monoclinic Ca2LaTaO6 (space group P2_1, #4) by r2SCAN -> mass per unit volume 6.04 g cm⁻³, formation energy with respect to competing phases -17 meV per atom, cohesive energy of the solid 6.75 eV/atom
tetragonal Cu2CdGeSe4, In_Cd, at the chemical potential limit most favorable to the defect by r²SCAN with HSE06 band edges -> formation energy (EF = Eg/2) 0.24 eV
RuO2 (space group Pa-3) by PBEsol+DMFT -> largest long-lived d-shell local moment in the paramagnetic state 0.537 μ_B, largest unscreened (instantaneous) d-shell local moment 1.679 μ_B, mass enhancement m*/m 1.685
monoclinic SrSi4O9 (space group P2_1, #4) by r2SCAN -> mass per unit volume 2.92 g cm⁻³, cohesive energy of the solid 6.36 eV/atom
tetragonal Cs2Rb2K2O (space group I4_1/acd, #142), wavelength: 633, thickness: 10 by r2SCAN -> lowest principal plasma energy 1.86 eV, Ep,mid/Ep,max of the three principal plasma energies 1, spectral width of the transparent region above the lowest plasmon frequency 9.86 eV, reflectivity at 633 nm 67 %, quasi-static Q_LSPR (−ε1/ε2) at 633 nm 1.75, CIELAB L* 80
tetragonal Mn2FeIr (space group I-4m2, #119) by r2SCAN -> slope of ln(magnetic moment) vs. ln(volume) 0.75, K 156 GPa
Nb5AlSn2 (space group C2/c), Hf substituting for Nb (15-fold site), 1 in 20 by HISS (remark: doubtful: the cells may differ in a second way, such as a distortion that only some of them made, so their differences needn't come from the stated change) -> DOS within ~0.4 eV of EF 0.407 states/eV per atom
tetragonal CaY2SnC (space group P4/mmm, #123) by r2SCAN -> intraband plasma frequency 1.58 eV, r.m.s. Fermi speed 5.23 ×10⁵ m/s, ρ0λ product 104 ×10⁻¹⁶ Ω m², lowest Drude plasma frequency 1.50 eV, largest intraband plasma frequency 1.72 eV, electrical resistivity times electron mean free path (ρ·λ) for transport along the best axis 91.8 ×10⁻¹⁶ Ω m²
triclinic BaAu2GeSe3S (space group P1, #1) by r²SCAN+rVV10 -> Ba-site Vzz -6.55 ×10²¹ V/m², Ba quadrupolar asymmetry parameter ηQ 0.72, Ba NQCC (absolute value) 37.4 MHz, maximum barium nuclear quadrupole resonance (NQR) frequency 20.3 MHz, Ge-site Vzz -0.95 ×10²¹ V/m²
monoclinic Tl2HfCl4IBr (space group Cm, #8) by PBEsol -> mass per unit volume 5.727 g cm⁻³, avg. NN distance rNN 2.685 Å, lattice parameter along the a axis 12.98 Å, lattice constant b 7.003 Å, unit-cell edge length c 7.139 Å, conventional unit-cell parameter β 123.2 deg
cubic LiMgCuSn (space group F-43m, #216) by HSE06 -> softest optical mode frequency at q = 0 (negative if unstable) 126.6 cm⁻¹
Y4FeRuNi2 (space group I4/mmm), -2.25% biaxial strain in the (110) plane, other dimensions held by r2SCAN -> avg. NN distance rNN 2.866 Å, min. Fe–1NN distance 2.867 Å, longest Fe–neighbour distance in the first coordination sphere 2.867 Å